First-principles data

When Rb2HfBr2Cl4 (space group I4/mmm) is calculated with r2SCAN+rVV10, the hole mass (in the ab plane) is 2.5 m_e and the hole mass (along c) is 0.96 m_e.
When ScHf4C3N2 (space group R-3m) is calculated with DFT (r2SCAN), the permittivity at 633 nm (ε1) is 5.9 and the permittivity at 633 nm (ε2) is 6.5.
When aluminum incorporated on the zinc sublattice (Al(Zn)) in ZrCuSiAs-type LaZnAsO (growth conditions most conducive to defect formation) is calculated with r2SCAN with HSE06 band edges, the formation energy with Fermi level in mid gap is 1.16 eV.
We ran r2SCAN with HSE06 band edges on a copper-on-mercury antisite defect (Cu(Hg)) in wurtz-stannite Cu2HgSiSe4 (growth conditions most conducive to defect formation) (remark: further charges may be stable) and found that its formation energy with Fermi level at valence band top (charge -1) is 0.79 eV.
We ran r2SCAN+rVV10 on R3c BiAlO3(11-20) on P42/mnm MgF2(100) and found that its work of separation is 1.59 J/m² and its shortest distance across is 1.85 Å.
When Cs2PbHg2Te4 (space group No. 12) is calculated with r2SCAN+rVV10 shifted to the HSE06 gap, the refractive index at 589 nm (at 4° from c) is 3.22, the refractive index at 589 nm (nearly perpendicular to the bc plane) is 3.60 and the refractive index at 589 nm (along b) is 3.79.
We ran r2SCAN+U on a (10-1)-oriented surface of Cs2CrH4F10 (space group No. 14) (terminated by F over F and H) and found that its moment within spheres of topmost atoms (Cr) is 1.59 μB.
When C12H7FeNO3S3 (space group No. 4) is calculated with r2SCAN+rVV10, the electrons per atom (filled shells, C 2p) is 2.6, the band centre from the valence band top (filled shells, C 2p) is -5.97 eV, the electrons per atom (filled shells, O 2p) is 4.4, the band centre from the valence band top (filled shells, O 2p) is -7.16 eV, the electrons per atom (filled shells, S 3p) is 3.9 and the band centre from the valence band top (filled shells, S 3p) is -4.02 eV.
When VSe2H (space group No. 160) is calculated with vdW-DF2, the volume is 17.1 Å³/atom.
We ran DFT (r2SCAN) on LaAgSn2 (space group Cmcm) and found that its theoretical band gap is 0.00 eV.
When amorphous Na2O-K2O-BaO-Al2O3-P2O5 (15.9 mol% BaO, 13.5 mol% K2O, 12.1 mol% Na2O and 4.3 mol% Al2O3, balance P2O5) is calculated with r2SCAN+rVV10 (remark: a learned potential made the glass; this method failed its lab check; its conductivities tend to be low), the Allen-Feldman thermal conductivity at 300 K is 0.443 W/(m K) and the thermal diffusivity at 300 K is 0.235 mm²/s.
When BaThN2 (space group P63/mmc) is calculated with DFT (r2SCAN), the density is 8.40 g/cm³, the energy above competing phases is -91 meV/atom and the cohesive energy is 5.80 eV/atom.
When Ruddlesden-Popper Sr2TiO4 is calculated with G0W0 with the Bethe-Salpeter equation (from r2SCAN), the energy of the lowest direct exciton by G0W0 and the Bethe-Salpeter equation is 3.87 eV and the theoretical binding energy of the exciton that the optical gap counts is 0.43 eV.
When CsAgRu2O8 (space group No. 148) is calculated with DFT (r2SCAN), the magnetisation is 0.11 T and the spin polarisation at Fermi level is 100 %.
We ran DFT (r2SCAN) on Zr2WAl3 (space group R-3m) and found that its nearest neighbours (Al–Al) is 2.66 Å, its nearest neighbours (W–Al) is 2.67 Å and its nearest neighbours (Zr–Al) is 3.10 Å.
When MgVSiO5 (space group P1) is calculated with r2SCAN+U, the mean electron mass is 4.90 m_e.
We ran DFT (r2SCAN) on a (1-21)-oriented surface of Cu2Mg7O9 (space group No. 2) (terminated by 2 O over Cu2Mg7O5) and found that its tensile surface stress averaged over directions is 3.2 N/m.
When MgCd2Te3 (space group No. 9) is calculated with r2SCAN with spin–orbit coupling, the undoped conductivity over relaxation time (900 K) is 0.00026 ×10¹⁸ per Ω m s.
We ran r2SCAN+U on Ba2Co(AsO4)2 (space group No. 2) and found that its bulk modulus is 58 GPa.
We ran hybrid DFT (HSE06) on YLuBi2 (space group No. 123) and found that its density of states within about 0.2 eV of the Fermi level is 0.086 states/eV per atom.
We ran DFT (r2SCAN) on Ta7Ir6 (space group No. 166) and found that its elastic constant (C11) is 503 GPa, its elastic constant (C12) is 176 GPa, its elastic constant (C13) is 173 GPa, its elastic constant (C33) is 511 GPa, its elastic constant (C44) is 101 GPa and its elastic constant (C14) is 2.2 GPa.
When Ti2Ta5 (space group No. 139) is calculated with DFT (r2SCAN), the electrons per atom (filled shells, Ti 3d) is 2.9, the band centre from the Fermi level (filled shells, Ti 3d) is -1.10 eV, the electrons per atom (filled shells, Ta 5d) is 4.1 and the band centre from the Fermi level (filled shells, Ta 5d) is -1.71 eV.
When Mg3Zn4O7 (space group R3m) is calculated with HISS, the theoretical smallest direct gap is 3.899 eV.
We ran DFT (r2SCAN) on BaV(BF4)F6 (space group No. 62) and found that its energy above hull is 0.0 meV/atom, its cohesive energy is 5.03 eV/atom and its density is 3.20 g/cm³.
When AgCu3O4 (space group No. 84) is calculated with DFT (r2SCAN), the gap slope with pressure is -16.3 meV/GPa, the theoretical gap slope with log volume is 2.22 eV, the theoretical least direct gap slope with log volume is 2.67 eV, the log moment slope with log volume is 0.50 and the hydrostatic bulk modulus is 136 GPa.
We ran r2SCAN+rVV10 with HSE06 band edges on a selenium-on-sulfur antisite defect (Se(S)) in ordered SrSe0.2S0.8 (space group No. 12) (4i site, fractional coordinates 0.4, 0, 0.1, growth regime where this defect forms most readily) and found that its formation energy with Fermi level at valence band top (charge +1) is -0.02 eV and its formation energy with Fermi level at valence band top (charge 0) is 0.04 eV.
We ran DFT (r2SCAN) on NiCoPd2Te6 (space group No. 146) and found that its site moments (Ni) is 0.65 μB and its site moments (Co) is 1.09 μB.
When alpha-KMo2O2(PO4)(P2O7) is calculated with r2SCAN+U, the gap slope with pressure is 31.6 meV/GPa, the theoretical gap slope with log volume is -1.01 eV, the theoretical least direct gap slope with log volume is -1.02 eV, the log moment slope with log volume is 0.09 and the hydrostatic bulk modulus is 31.8 GPa.
When Ti2Ir6B (space group No. 123) is calculated with DFT (r2SCAN), the states at the Fermi level per eV per atom of its element (Ti 3d) is 0.18, the states at the Fermi level per eV per atom of its element (Ir 5d) is 0.42 and the states at the Fermi level per eV per atom of its element (B 2p) is 0.028.
We ran DFT (r2SCAN) on a neutral silicon vacancy defect (v(Si)) in NiPdSi2 (space group No. 11) (in the silicon-rich limit, 2e position at fractional coordinates 0.16, 0.25, 0.92) and found that its unrelaxed formation energy is 1.41 eV and its change of net moment is 0.0 μB.
We ran r2SCAN with spin–orbit coupling on BaLa2In2Se7 (space group No. 55) and found that its valence spin splitting is 0.00 meV, its valence spin splitting coefficient α is 0.00 eV Å, its conduction spin splitting is 0.00 meV and its conduction spin splitting coefficient α is 0.00 eV Å.
When Mg4AuIn2 (space group I4/mmm) is calculated with DFT (r2SCAN), the absorption of a small sphere in water (400 to 700 nm) is 9.9 μm²/μm³ and the absorption of a small sphere in water (700 to 1350 nm) is 2.2 μm²/μm³.